formula, theory, remark, result
ZnPS3/SnS van der Waals heterostructure, r2SCAN+rVV10 with HSE06 band edges, this method failed a lab check: barrier for holes, VBO (SnS − ZnPS3) 1.69 eV
TeO2/HfSe3 van der Waals heterostructure, r2SCAN+rVV10 with HSE06 band edges, this method failed a lab check: barrier for holes, VBO (HfSe3 − TeO2) 0.908 eV
SnSe2 on MgAl2S4, r2SCAN+rVV10 with HSE06 band edges, this method failed a lab check: barrier for holes, VBO (MgAl2S4 − SnSe2) 0.559 eV
MoTeSe/HfSe2 van der Waals heterostructure, r2SCAN+rVV10 with HSE06 band edges, this method failed a lab check: barrier for holes, VBO (HfSe2 − MoTeSe) -0.093 eV
MoS2/GaSe van der Waals heterostructure, r2SCAN+rVV10 with HSE06 band edges, this method failed a lab check: barrier for holes, VBO (GaSe − MoS2) -0.121 eV
WTeS on PdSe2, r2SCAN+rVV10 with HSE06 band edges, this method failed a lab check: barrier for holes, VBO (PdSe2 − WTeS) 0.053 eV
WSi2N4/W0.75Mo0.25S2 van der Waals heterostructure, r2SCAN+rVV10 with HSE06 band edges, this method failed a lab check: barrier for holes, VBO (W0.75Mo0.25S2 − WSi2N4) -0.284 eV
PtSe2/MoTe2 van der Waals heterostructure, r2SCAN+rVV10 with HSE06 band edges, this method failed a lab check: barrier for holes, VBO (MoTe2 − PtSe2) 0.644 eV